DFT results

Compound & Symmetry & Method & Remark & Result \\
\hline
Cu3AsTe4 & Pmn21, No. 31 & r²SCAN & - & cell volume 423.0 Å³; number of formula units Z 2; volume per atom 26.44 Å³ \\
Ti4SiPd & P-6m2, No. 187 & GGA-PBE & - & cell volume 95.34 Å³; number of atoms in the cell 6 \\
Mg4VPAs6 & Cm, No. 8 & GGA-PBEsol & - & unit cell volume (Z = 2) 588.0 Å³; volume per atom 24.50 Å³ \\
Ni3AgCu2Sb2 & R3m, No. 160 & r²SCAN & - & volume of the unit cell (hexagonal axes) 346.1 Å³; number of atoms in the cell 24 \\
NaAcPb2Se4 & I4/mmm & r²SCAN & - & volume of the conventional unit cell (Z = 2) 477.3 Å³; volume per atom 29.83 Å³ \\
Na2CuInP2 & P-4m2, No. 115 & GGA-PBE & - & volume of the unit cell (6 atoms) 121.6 Å³ \\
ZrMn2Zn3 & P4/mmm, No. 123 & GGA-PBEsol & not the ground state & cell volume V (Z = 1) 86.95 Å³ \\
Al2AsSb & P-4m2, No. 115 & GGA-PBE & - & cell volume V 107.1 Å³; number of formula units Z 1; volume per atom 26.77 Å³ \\
A15 Cr3Pt & Pm-3n, No. 223 & SevenNet-0 (machine-learned potential) & - & conventional cell volume 102.1 Å³; number of formula units Z 2 \\
bismuth (Bi) & I41/amd, No. 141 & r²SCAN & - & unit cell volume (4 atoms) 133.9 Å³; volume per atom 33.47 Å³ \\
Sc3Co2Ga & P4/mmm, No. 123 & HSE06 & - & volume of the conventional unit cell (Z = 1) 104.0 Å³; volume per atom 17.33 Å³ \\
dicalcium cuprate (Ca2CuO3) & Immm, No. 71 & LAK & - & conventional cell volume (Z = 2) 152.8 Å³ \\
Sr2Pt3ZnSi4 & P-4m2, No. 115 & r²SCAN+rVV10 & - & volume of the unit cell 182.1 Å³; number of formula units Z 1 \\
Sn4Se3Te & R-3m & GGA-PBEsol & - & conventional cell volume (hexagonal axes) 656.8 Å³; number of formula units Z 3; volume per atom 27.37 Å³ \\
InNbTe3 & P4/nmm, No. 129 & r²SCAN+rVV10 & - & conventional cell volume (Z = 2) 290.5 Å³ \\
Hf2ZnHgO6 & R3, No. 146 & GGA-PBEsol & - & unit cell volume (hexagonal axes) 371.7 Å³; number of formula units Z 3 \\